DFT results

Formula & Space group & Theory & Result \\
\hline
Bi3InTa4O16 & P1 & hybrid DFT (HSE06) & unit cell volume (Z = 1) 316.1 Å³ \\
Li4FeGeO6 & C2 & r2SCAN+U & unit cell volume 203.8 Å³; number of formula units Z 2; volume per atom 8.490 Å³ \\